DFT results

Q: What does GGA-PBEsol give for MnFe2 (space group C2/m)?
A: The current weighted mean free path at 300 K is 2.3 nm and the size of the currents spin polarisation is 0.0 %.

Q: What does GGA-PBEsol give for MnFe7 (space group Im-3m)?
A: The current weighted mean free path at 300 K is 6.8 nm and the currents spin polarisation towards the majority is -41 %.